We ran r²SCAN on PdBaF₄ (I4/mcm, #140) and found that its unit cell volume is 415.7 Å³ and its number of formula units Z is 4.
We ran r²SCAN on RaRb₂H₄ (I4̄2d, #122) and found that its unit cell volume is 631.4 Å³, its number of formula units Z is 4 and its volume per atom is 22.55 Å³.
When ordered Ba₀.₂₅Ca₀.₇₅O (Pm3̄m, #221) is calculated with HSE06, the unit-cell volume (8 atoms) is 128.4 Å³.
When FeAl4 (I4/m) is calculated with HSE06, the unit cell volume is 137.9 Å³, the number of atoms in the cell is 10 and the volume per atom is 13.79 Å³.
When PtLaSi (I4₁md, #109) is calculated with LDA, the unit-cell volume is 255.1 Å³, the number of formula units Z is 4 and the volume per atom is 21.26 Å³.
We ran EAM (force field) on Ni₃Pt₂Fe₃ (P4̄m2, #115) and found that its unit cell volume (Z = 1) is 93.24 Å³.
When Ru₂Pt (P3̄m1, #164) is calculated with PBE, the volume of the unit cell is 43.39 Å³ and the number of formula units Z is 1.
When GeSi₅N₈ (I4̄, #82) is calculated with PET-MAD-S 1.6 (machine-learned potential), the unit cell volume is 274.8 Å³, the number of formula units Z is 2 and the volume per atom is 9.816 Å³.
When MoTaMg₂O₆ (P2₁/m, #11) is calculated with r²SCAN+U, the volume of the unit cell is 218.2 Å³ and the number of formula units Z is 2.
We ran r²SCAN on Ti₂CoGe₂ (P4/mbm, #127) and found that its unit cell volume (10 atoms) is 145.8 Å³.
When Ga₂Sc₃Y₂N₇ (I4mm, #107) is calculated with r²SCAN, the volume of the unit cell is 338.3 Å³ and the number of formula units Z is 2.
When HgBaF₄ (P4/mmm, #123) is calculated with r²SCAN+D3(BJ), the volume of the conventional unit cell is 100.4 Å³ and the number of formula units Z is 1.
When NbLiO₂ (R3m, #160) is calculated with MACE-MPA-0 (machine-learned potential), the unit-cell volume (hexagonal axes) is 122.0 Å³ and the number of atoms in the cell is 12.
We ran r²SCAN on CaCs₂I₄ (I4/mmm, #139) and found that its unit cell volume is 726.9 Å³ and its number of atoms in the cell is 14.
When Pt₂NbSi₃ (Pmc2₁, #26) is calculated with PET-OMat-S (machine-learned potential), the unit-cell volume (Z = 2) is 187.2 Å³.
We ran HSE06 on MnV3P2 (I4mm) (remark: doubtful) and found that its unit cell volume is 158.0 Å³ and its number of formula units Z is 2.
We ran r²SCAN on PtScSr (P4/nmm, #129) and found that its unit cell volume (Z = 2) is 162.7 Å³.
When C2NSCl2F (P212121) is calculated with r²SCAN+D4, the unit cell volume (28 atoms) is 555.5 Å³.
When MgSiN2 (P-6m2) is calculated with r²SCAN+D3(BJ), the conventional cell volume is 38.51 Å³, the number of atoms in the cell is 4 and the volume per atom is 9.628 Å³.
We ran PBEsol on Pd₂₁Mn₁₁ (P4/mmm, #123) and found that its unit-cell volume (Z = 1) is 452.8 Å³ and its volume per atom is 14.15 Å³.
When As₂Ga₂AlSb₅ (R3m, #160) is calculated with PBEsol, the unit cell volume (hexagonal axes) is 917.8 Å³ and the number of formula units Z is 3.
When PuBaNaCl₆ (P3̄1c, #163) is calculated with r²SCAN+rVV10, the unit cell volume (Z = 2) is 563.8 Å³.
When CdAgNaSiTe₄ (I4̄, #82) is calculated with r²SCAN, the cell volume is 532.5 Å³ and the number of formula units Z is 2.
When AlInGa2S6 (R3) is calculated with SevenNet-l3i5+D3(BJ) (machine-learned potential), the cell volume V (hexagonal axes) is 567.6 Å³ and the number of formula units Z is 3.